At the r2SCAN level, La1 Ni1 Pd1 Zn1 (#160) shows a reflectance (450 nm) of 54 %, a reflectance (550 nm) of 59 %, a reflectance (633 nm) of 60 % and a reflectance (650 nm) of 59 %.

At the r2SCAN level, Al9 Ba1 Pt1 (#194) shows a reflectance (450 nm) of 66 %, a reflectance (550 nm) of 65 %, a reflectance (633 nm) of 66 % and a reflectance (650 nm) of 66 %.

At the r2SCAN level, Zn2Ga4Al3 (P3m1) shows a reflectance (450 nm) of 95 %, a reflectance (550 nm) of 95 %, a reflectance (633 nm) of 95 % and a reflectance (650 nm) of 95 %.

At the r2SCAN level, Al1 Au2 Ge1 La1 (#129) shows a reflectance (450 nm) of 50 %, a reflectance (550 nm) of 50 %, a reflectance (633 nm) of 48 % and a reflectance (650 nm) of 49 %.

At the r2SCAN level, Eu1 Ga1 Ru1 (#129) shows a reflectance (450 nm) of 46 %, a reflectance (550 nm) of 46 %, a reflectance (633 nm) of 47 % and a reflectance (650 nm) of 47 %.

According to r2SCAN, Ba4 Ge1 Pt3 (#25) has a reflectance (450 nm) of 41 %, a reflectance (550 nm) of 42 %, a reflectance (633 nm) of 40 % and a reflectance (650 nm) of 41 %.

At the r2SCAN+rVV10 level, Zr4GeTe5 (C2/m) shows a reflectance (450 nm) of 32 %, a reflectance (550 nm) of 39 %, a reflectance (633 nm) of 41 % and a reflectance (650 nm) of 42 %.

At the r2SCAN level, Au6Zn8Ge (R-3) shows a reflectance (450 nm) of 67 %, a reflectance (550 nm) of 67 %, a reflectance (633 nm) of 71 % and a reflectance (650 nm) of 71 %.